Q: What does r2SCAN give for Li4Pr3Ge4 (Immm)?
A: The unscreened Drude plasma energy is 2.69 eV, the lowest principal unscreened plasma frequency is 2.20 eV, the lowest plasmon energy is 13.93 eV, the absorptance averaged over the solar spectrum in the opaque limit is 54 %, the VLT (10 nm film) is 30 % and the hyperbolic bandwidth is 0.00 eV.

Task: estimate the r2SCAN result for the V-Ir compound VIr (Cmmm, No. 65).
Answer: unscreened Drude plasma energy 3.46 eV, lowest principal unscreened plasma frequency 2.98 eV, lowest plasmon energy 12.74 eV, absorptance averaged over the solar spectrum in the opaque limit 37 %, VLT (10 nm film) 9 % and hyperbolic bandwidth 0.00 eV